Computed values

compound & space group & case & theory & remark & result \\
\hline
ordered Ba$_{0.5}$Sr$_{0.5}$Mg$_{0.5}$Zn$_{0.5}$ & F$\bar{4}$3m & - & r2SCAN & - & mean Bader basin volume (Ba) 33.4 Å³; mean Bader basin volume (Sr) 25.1 Å³; mean Bader basin volume (Mg) 41.3 Å³; mean Bader basin volume (Zn) 42.1 Å³ \\
Pu$_{2}$Co & P$\bar{6}$2m & (0001) biaxial strain, ε = +1.2% & r2SCAN & doubtful: it relaxed to a cell whose proportions differ from the given one's by over 8% & density of states within about 0.2 eV of the Fermi level 2.304 states/eV per atom; spin polarisation near the Fermi level 67.30 %; largest spin moment on one atom 4.965 μB; energy relative to the unstrained cell 0.969 meV/atom; mean in-plane stress, positive in tension 0.420 GPa \\